Calculated properties

Compound	Space group	Case	Functional	Remark	Result
Y5Ru2Au	I4/mcm, No. 140	-	r²SCAN	-	average Bader volume of Y 18.3 Å^3; average Bader volume of Ru 31.2 Å^3; average Bader volume of Au 40.3 Å^3
Mo2SSeTe2	R3m, No. 160	(0001) plane strained biaxially by +1.2%	r2SCAN+rVV10	-	mean atomic volume 22.5 Å³/atom
AlN(10-10)/MgAl2C2(10-11) junction	-	-	r2SCAN+rVV10 with HSE06 band edges	-	VBO (AlN − MgAl2C2) -2.77 eV; CBO (AlN − MgAl2C2) 0.345 eV
CoBO3	R-3c	F on O's site	HSE06	-	(0/+1) CTL above the VBM 1.05 eV; donor ionization energy (0/+1) 2.22 eV
NaLi2AsO4	Pmn21, No. 31	-	r²SCAN	-	K/G 1.89; longitudinal sound velocity 5.73 km s⁻¹; transverse sound velocity 3.20 km s⁻¹; mean sound speed 3.56 km s⁻¹; θ_Debye 471 K; glass limit of κ_lat 1.3 W/(m·K)
Nb4Ni5Sn5	I-4, No. 82	-	r²SCAN	-	shear modulus of elasticity 71.3 GPa; Young's modulus 182 GPa; Poisson's ratio ν 0.28; crystal density 8.02 g/cm³; K 138 GPa; universal anisotropy factor A_U 0.01
Mg5In4Sn	P4/mmm, No. 123	-	r²SCAN	-	hyperbolic window width 0.15 eV; average interband contribution to Im(ε) in the 800–2500 nm range 22
Mg2SbSe	R-3m, No. 166	-	r²SCAN	-	CIE L* 72; CIE 1976 a* coordinate 1; CIELAB b* 26; C* 26
TeS2	C2	sheet, 1 layer	rev-vdW-DF2	doubtful: it relaxed to a cell whose proportions differ from the given one's by over 8%	directionally averaged hole effective mass (harmonic mean) 0.919 m₀
Ni4CuSi	C2/m, No. 12	-	r²SCAN	-	real permittivity ε′ at 633 nm -8.9; imaginary permittivity ε″ at 633 nm 16
CsLaS2	R-3m	holes	r2SCAN with spin–orbit coupling	-	absolute Seebeck coefficient S(T = 600 K) at doping level N = 1e+18 cm⁻³ 801 μV/K; absolute Seebeck coefficient S(T = 600 K) at doping level N = 1e+19 cm⁻³ 603 μV/K; absolute Seebeck coefficient S(T = 600 K) at doping level N = 1e+20 cm⁻³ 406 μV/K; absolute Seebeck coefficient S(T = 600 K) at doping level N = 1e+21 cm⁻³ 216 μV/K
rock-salt RbF	Fm-3m, No. 225	holes	HSE06 with spin–orbit coupling	-	absolute Seebeck coefficient S(T = 600 K) at doping level N = 1e+18 cm⁻³ 963 μV/K; absolute Seebeck coefficient S(T = 600 K) at doping level N = 1e+19 cm⁻³ 764 μV/K; absolute Seebeck coefficient S(T = 600 K) at doping level N = 1e+20 cm⁻³ 566 μV/K; absolute Seebeck coefficient S(T = 600 K) at doping level N = 1e+21 cm⁻³ 368 μV/K